We ran DFT-r2SCAN on CsSc(CO3)2 (C2/c) and found that its number of electrons in occupied 2p states per O atom is 4.8 and its O 2p-band center vs. VBM (occupied states) is -3.13 eV. We ran r²SCAN+rVV10 on CaZrSb$_2$ (R3m, no. 160) and found that its number of electrons in occupied 4d states per Zr atom is 2.9, its normalized first moment of the occupied Zr 4d projected density of states about E$_F$ is -2.48 eV, its number of electrons in occupied 5s states per Sb atom is 1.7, its normalized first moment of the occupied Sb 5s projected density of states about E$_F$ is -9.30 eV, its number of electrons in occupied 5p states per Sb atom is 4.1 and its normalized first moment of the occupied Sb 5p projected density of states about E$_F$ is -2.48 eV. When Ca$_2$Pd$_6$Te (C2/m, no. 12) is calculated with DFT-r2SCAN, the number of electrons in occupied 4d states per Pd atom is 9.4, the normalized first moment of the occupied Pd 4d projected density of states about E$_F$ is -2.72 eV, the number of electrons in occupied 5s states per Te atom is 1.7, the normalized first moment of the occupied Te 5s projected density of states about E$_F$ is -12.89 eV, the number of electrons in occupied 5p states per Te atom is 4.2 and the normalized first moment of the occupied Te 5p projected density of states about E$_F$ is -5.07 eV. We ran DFT-r2SCAN on CdAlRhO4 (P4122) and found that its number of electrons in occupied 4d states per Cd atom is 9.9, its Cd 4d-band center vs. VBM (occupied states) is -7.53 eV, its number of electrons in occupied 3p states per Al atom is 0.6, its Al 3p-band center vs. VBM (occupied states) is -5.14 eV, its number of electrons in occupied 4d states per Rh atom is 7.4 and its Rh 4d-band center vs. VBM (occupied states) is -1.81 eV.